We ran r²SCAN on Li3Hg (Pnma) and found that its unit cell volume is 318.1 Å³ and its number of formula units Z is 4. When ScTi2Al4 (I4/mmm) is calculated with PET-OMAD-S (machine-learned potential), the unit-cell volume (Z = 2) is 240.0 Å³. We ran r²SCAN on CaTa2O3(PO4)2 (C2/c) and found that its conventional cell volume is 842.2 Å³, its number of atoms in the cell is 64 and its volume per atom is 13.16 Å³. We ran SCAN on infinite-layer SrCuO2 (P4/mmm) and found that its unit cell volume (4 atoms) is 52.75 Å³. We ran r2SCAN+rVV10 on La8Sb3P3 (C2) and found that its unit cell volume is 818.4 Å³ and its number of formula units Z is 2. When Sc3As2S (P-3m1) is calculated with r²SCAN, the conventional cell volume is 117.6 Å³ and the number of atoms in the cell is 6. When Cu6AsPS4Se4 (Amm2) is calculated with SOGGA, the unit cell volume is 595.0 Å³, the number of formula units Z is 2 and the volume per atom is 18.59 Å³. When BaHfN2 (P4/nmm) is calculated with r²SCAN, the unit cell volume is 143.3 Å³ and the number of formula units Z is 2. When Hf4GaAsN2 (P-6m2) is calculated with r²SCAN, the unit-cell volume is 122.7 Å³, the number of atoms in the cell is 8 and the volume per atom is 15.34 Å³. When H8N2ClF (F-43m) is calculated with vdW-DF3-opt2, the cell volume is 371.7 Å³ and the number of atoms in the cell is 48. When V4FeRu3 (Pmmm) is calculated with r²SCAN, the cell volume is 105.3 Å³ and the number of formula units Z is 1. We ran GFN1-xTB (tight binding) on TiO2(B) (C2/m) and found that its unit cell volume (Z = 8) is 253.7 Å³. When AlP (P-6m2) is calculated with r2SCAN+D3(BJ), the conventional cell volume is 32.75 Å³, the number of formula units Z is 1 and the volume per atom is 16.38 Å³. When Ge3Sn2SeTe4 (Imm2) is calculated with SOGGA, the unit cell volume is 533.2 Å³ and the number of formula units Z is 2. When NaMgScTeSe2 (Imm2) is calculated with r²SCAN, the unit cell volume (12 atoms) is 284.4 Å³. We ran r2SCAN+rVV10 on RbK2LuBr6 (P2_1) and found that its conventional cell volume is 697.4 Å³ and its number of atoms in the cell is 20.